Calculated properties

Q: What does PET-OMat-S (machine-learned potential) give for rhombohedral Co-Al compound CoAl$_{6}$ in R$\bar{3}$m, rhombohedral?
A: The cell volume V (hexagonal axes, 21 atoms) is 319.6 Å³ and the volume per atom is 15.22 Å³.

Task: estimate the optB86b-vdW result for rhombohedral Ta-Nb-Mo-Al compound TaNb$_{3}$Mo$_{3}$Al in R3, rhombohedral.
Answer: cell volume (hexagonal axes, Z = 3) 402.6 Å³

Task: estimate the PET-OMAD-S+D3(BJ) (machine-learned potential) result for rhombohedral strontium vanadium oxide (Sr$_{3}$V$_{2}$O$_{8}$) in R$\bar{3}$m, rhombohedral.
Answer: conventional cell volume (hexagonal axes) 523.2 Å³ and number of formula units Z 3

Q: What does r2SCAN+rVV10 give for hexagonal B$_{2}$O$_{3}$ in P6$_{3}$/mcm, hexagonal?
A: The unit-cell volume is 395.4 Å³ and the number of formula units Z is 6.

Task: estimate the MEAM (force field) result for tetragonal Cr-Co compound CrCo$_{8}$ in I4/mmm, tetragonal.
Answer: volume of the unit cell 199.3 Å³ and number of atoms in the cell 18

Q: What does MACE-MPA-0 (machine-learned potential) give for orthorhombic titanium cobalt silicide (TiCoSi) in Pnma, orthorhombic?
A: The cell volume V (12 atoms) is 157.4 Å³.

Q: What does PBE+D3(BJ) give for gallium phosphide (GaP)?
A: The unit-cell volume (8 atoms) is 165.3 Å³ and the volume per atom is 20.66 Å³.

Task: estimate the r²SCAN result for Sr2Pd4Ga3Sb in P-4m2.
Answer: cell volume (Z = 1) 207.8 Å³

Task: estimate the r2SCAN+U result for Na2Mn2O5 in P-1.
Answer: volume of the unit cell 191.0 Å³, number of formula units Z 2 and volume per atom 10.61 Å³

Task: estimate the LDA result for monoclinic Cd$_{5}$Se$_{4}$Te in C2/m, monoclinic.
Answer: cell volume V 457.4 Å³, number of formula units Z 2 and volume per atom 22.87 Å³

Task: estimate the PET-OMAD-S (machine-learned potential) result for monoclinic CuHg$_{2}$AlSe$_{3}$S in Cm, monoclinic.
Answer: volume of the conventional unit cell 382.0 Å³ and number of atoms in the cell 16

Task: estimate the GGA-PBEsol result for CuHg2BS4 in I-4.
Answer: volume of the unit cell 300.9 Å³ and number of formula units Z 2

Q: What does PET-OMAD-S (machine-learned potential) give for cubic Zr-Au-Al compound ZrAuAl in F$\bar{4}$3m, cubic?
A: The cell volume V (12 atoms) is 244.6 Å³.

Q: What does r²SCAN give for CaZn3Al4 in P4/mmm?
A: The unit cell volume is 147.1 Å³ and the number of atoms in the cell is 8.

Task: estimate the r2SCAN+D4 result for moissanite-6H (SiC).
Answer: cell volume V (Z = 6) 123.1 Å³

Task: estimate the r²SCAN result for In16O17 in Amm2.
Answer: volume of the unit cell (Z = 2) 1165 Å³